{"compound": "Zr4CsO3N3", "space_group": "No. 11", "method": "DFT-r2SCAN", "net moment [μB/atom]": 0.00}
{"compound": "GaBiTeO6", "space_group": "No. 149", "method": "DFT-r2SCAN", "net moment [μB/atom]": 0.00}
{"compound": "BaZn2P2O8", "space_group": "No. 14", "method": "DFT-r2SCAN", "net moment [μB/atom]": 0.00}
{"compound": "IrNiP", "space_group": "No. 216", "method": "DFT-r2SCAN", "net moment [μB/atom]": 0.00}